Crystal  Symmetry  Case  Method  Remark  Result
columbite-type ZnV2O6  -  Zn_i defect  r2SCAN with HSE06 band edges  -  ZPL (h⁺ capture at q = +1) 2.81 eV; d_FC (hole capture, initial charge state +1) 0.45 eV; ⟨ħω⟩ (h⁺ capture, initial q = +1) 76 meV; lower bound on the HR factor for hole capture at charge +1 5.9; ΔE_b (classical, nonradiative hole capture, q = +1) 3.10 eV; luminescence band maximum for radiative capture of a hole by the defect with charge +1 2.36 eV
rhombohedral Pb2ZrTiO6  R3m  Ta_Pb defect, Wyck. 3a, frac. coords. 0 0 0  HSE06  further charges may be stable  ZPL (h⁺ capture at q = +2) 2.98 eV; d_FC (hole capture, initial charge state +2) 0.97 eV; ⟨ħω⟩ (h⁺ capture, initial q = +2) 75 meV; ΔE_b (classical, nonradiative hole capture, q = +2) 1.05 eV; luminescence band maximum for radiative capture of a hole by the defect with charge +2 2.01 eV; 300 K emission peak width (FWHM) for capture of a VBM hole by the +2 charge state 0.67 eV